At the MACE-MPA-0 (machine-learned potential) level, SnSiO4 in I-4, no. 82 shows a volume of the unit cell of 223.2 Å³ and a number of formula units Z of 2.

According to AM05, Rh2Al3 in P-3m1, no. 164 has a volume of the unit cell (Z = 1) of 76.38 Å³.

At the r2SCAN level, Cs2AgSbCl6 double perovskite in Fm-3m, no. 225 shows a volume of the unit cell of 1223 Å³ and a number of formula units Z of 4.

At the PBE level, NdNi2Sn2 in P4/nmm, no. 129 shows a volume of the unit cell of 200.8 Å³, a number of formula units Z of 2 and a volume per atom of 20.08 Å³.

At the r2SCAN level, Na14Cd3Sb4O20 in P-1, no. 2 shows a volume of the unit cell of 505.1 Å³ and a number of formula units Z of 1.

According to PET-MAD-S 1.6 (machine-learned potential), Zn3CdGe2Pb2As8 in C2, no. 5 has a volume of the unit cell of 806.9 Å³ and a number of atoms in the cell of 32.

At the PBEsol level, MgSiO3 in Ibam shows a volume of the unit cell (40 atoms) of 563.5 Å³.

According to r²SCAN+U, Fe3CrV4O16 in C2 has a volume of the unit cell (48 atoms) of 577.9 Å³.

According to PBE, Ge8S2Se3Te3 in Pmm2 has a volume of the unit cell of 394.0 Å³, a number of formula units Z of 1 and a volume per atom of 24.63 Å³.

At the HSE06 level, Li2NiGeO4 in C2/m, no. 12 shows a volume of the unit cell (16 atoms) of 138.7 Å³.

At the r²SCAN+rVV10 level, La6ScTe8 in R-3 shows a volume of the unit cell (hexagonal axes) of 1490 Å³, a number of formula units Z of 3 and a volume per atom of 33.12 Å³.

According to r²SCAN+U, CuCoP2O7 in P1, no. 1 has a volume of the unit cell (11 atoms) of 120.7 Å³ and a volume per atom of 10.97 Å³.

According to PBE, Fe3Ni3Cd2C2 in P4mm, no. 99 has a volume of the unit cell (10 atoms) of 116.9 Å³ and a volume per atom of 11.69 Å³.

According to r2SCAN, Ta6Ni7 in R-3m, no. 166 has a volume of the unit cell (hexagonal axes, 39 atoms) of 532.0 Å³.

At the PBE level, ZrSnGe2O8 in Cmmm, no. 65 shows a volume of the unit cell (Z = 2) of 276.2 Å³.

At the HSE06 level, KCu3S2 in P-6m2 shows a volume of the unit cell of 119.9 Å³ and a number of atoms in the cell of 6.

At the PBEsol level, SnPtO4 in I41md shows a volume of the unit cell of 275.3 Å³, a number of formula units Z of 4 and a volume per atom of 11.47 Å³.

According to PET-OMAD-S (machine-learned potential), Cd2Sn2AsP3 in Cm, no. 8 has a volume of the unit cell of 826.7 Å³, a number of atoms in the cell of 32 and a volume per atom of 25.83 Å³.

According to r2SCAN, Ba2Zr3VF20 in P1, no. 1 has a volume of the unit cell of 387.7 Å³ and a number of formula units Z of 1.

According to PET-OMat-S (machine-learned potential), BaGa4Si3 in P4/mmm, no. 123 has a volume of the unit cell of 167.7 Å³ and a number of atoms in the cell of 8.

At the r²SCAN+rVV10 level, WMoTe2S2 in Pmma shows a volume of the unit cell of 263.3 Å³ and a number of atoms in the cell of 12.

At the LDA level, Ag5Pd in R32, no. 155 shows a volume of the unit cell (hexagonal axes, Z = 3) of 282.7 Å³.

According to r²SCAN+rVV10, Sc3InSe6 in Pna21, no. 33 has a volume of the unit cell of 1009 Å³ and a number of atoms in the cell of 40.

At the SCAN level, γ-CuBr in F-43m shows a volume of the unit cell of 178.8 Å³ and a number of atoms in the cell of 8.

At the SevenNet-l3i5 (machine-learned potential) level, Rh8Fe in I4/mmm, no. 139 shows a volume of the unit cell of 250.5 Å³, a number of atoms in the cell of 18 and a volume per atom of 13.92 Å³.

At the r²SCAN+rVV10 level, Mg5Se3 in P4/mmm, no. 123 shows a volume of the unit cell (Z = 1) of 168.3 Å³.

At the r2SCAN level, Zr2CN in R-3m, no. 166 shows a volume of the unit cell (hexagonal axes) of 302.2 Å³ and a number of formula units Z of 6.

At the SevenNet-0+D3(BJ) (machine-learned potential) level, SiS2-type BeBr2 shows a volume of the unit cell (Z = 4) of 315.7 Å³.

At the PBE level, Ag2BaS2 in P-3m1, no. 164 shows a volume of the unit cell (Z = 1) of 122.0 Å³.

At the r²SCAN+U level, MnV2O5 in C2/c, no. 15 shows a volume of the unit cell of 339.2 Å³ and a number of formula units Z of 4.

According to SevenNet-0 (machine-learned potential), SnGe8Pb3 in Pmm2 (remark: doubtful: it relaxed to a cell whose proportions differ from the given one's by over 8%) has a volume of the unit cell of 353.4 Å³, a number of atoms in the cell of 12 and a volume per atom of 29.45 Å³.

At the r2SCAN level, HfZr3V4Ge4 in I4mm, no. 107 shows a volume of the unit cell of 401.6 Å³, a number of atoms in the cell of 24 and a volume per atom of 16.73 Å³.